- Ruddlesden-Popper Sr2ZrO4 (I4/mmm): r2SCAN+rVV10 modulus of elasticity in shear 74 GPa, elastic modulus 188 GPa
- ZrTaMnRu (P4mm, #99): DFT-r2SCAN ε$_{2}$ at 0.5 eV excluding the intraband (Drude) term 54, ε$_{2}$ at 0.75 eV excluding the intraband (Drude) term 23, ε$_{2}$ at 1 eV excluding the intraband (Drude) term 20, ε$_{2}$ at 1.25 eV excluding the intraband (Drude) term 20, ε$_{2}$ at 1.5 eV excluding the intraband (Drude) term 21, ε$_{2}$ at 2 eV excluding the intraband (Drude) term 27
- Ag$_{3}$Zn$_{8}$ (C2/m, #12): DFT-r2SCAN real relative permittivity (n² − k²) at 633 nm -24, ε$_{2}$ at 633 nm 22
- LaAgAl (C2/m): DFT-r2SCAN C$_{44}$ 24.2 GPa, C$_{55}$ 20.9 GPa, C$_{66}$ 33.4 GPa, C$_{15}$ 6.4 GPa, C$_{25}$ 5.6 GPa, C$_{35}$ -1.8 GPa
- Nb$_{3}$Fe$_{5}$Co$_{3}$Al (P3m1, #156): DFT-r2SCAN Nb 4d electron count per atom (filled states) 4.4, niobium 4d band centre (filled states only, Fermi level at zero) -2.53 eV, Fe 3d electron count per atom (filled states) 6.7, iron 3d band centre (filled states only, Fermi level at zero) -2.66 eV, Co 3d electron count per atom (filled states) 7.8, cobalt 3d band centre (filled states only, Fermi level at zero) -2.55 eV
- Ca$_{5}$Bi$_{2}$Sb$_{2}$ (Cmce, #64): r2SCAN+rVV10 mean atomic volume 31.0 Å³ per atom
- Ba2GeO4 (Pna21): DFT-r2SCAN C$_{44}$ 19.6 GPa, C$_{55}$ 34.3 GPa, C$_{66}$ 37.7 GPa
- GeH$_{2}$SI$_{2}$ (Cmc2$_{1}$, #36): r2SCAN+rVV10 b-axis electron effective mass 0.11 m₀, conduction-band effective mass along c 1.8 m₀